| crystal | symmetry | theory | extinction ratio of the wire-grid polariser at a wavelength of 365 nm [dB] | wire grid polarizer transmission (365 nm) [%] |
|---|---|---|---|---|
| Dy6In2C | Fm-3m | Meep, on r2SCAN | 21.2 | 65 |